* interface of Zn0.875Mg0.125S0.6875Te0.3125 with Cd0.0625Mg0.9375S, (001) orientation, at the in-plane lattice constant of GaAs: HSE06 + SOC CBO (Cd0.0625Mg0.9375S − Zn0.875Mg0.125S0.6875Te0.3125) 0.402 eV, VBO (Zn0.875Mg0.125S0.6875Te0.3125 − Cd0.0625Mg0.9375S) 1.787 eV, computed band gap of Zn0.875Mg0.125S0.6875Te0.3125 2.099 eV, computed band gap of Cd0.0625Mg0.9375S 4.288 eV
* AgIn in P21/m: r2SCAN bulk resistivity times mean free path along the axis where the product is largest 14.2 ×10⁻¹⁶ Ω m²
* K3Mo4O13F·3H2O in P-1, triclinic: r2SCAN number of 3p electrons per potassium atom in filled states 6.0, K 3p-band center vs. VBM (occupied states) -10.42 eV, number of 4d electrons per molybdenum atom in filled states 3.4, Mo 4d-band center vs. VBM (occupied states) -3.58 eV, number of 2p electrons per oxygen atom in filled states 4.8, O 2p-band center vs. VBM (occupied states) -1.97 eV
* Sr2MgPd4Ge3 in P-4m2, tetragonal: r2SCAN plasma energy 4.49 eV, vF,rms 5.46 ×10⁵ m/s, interconnect figure of merit ρλ 14.0 ×10⁻¹⁶ Ω m², minimum plasma energy ħω_p 3.64 eV, plasma frequency along the direction where it is highest 4.86 eV, electrical resistivity times electron mean free path (ρ·λ) for transport along the best axis 11.6 ×10⁻¹⁶ Ω m²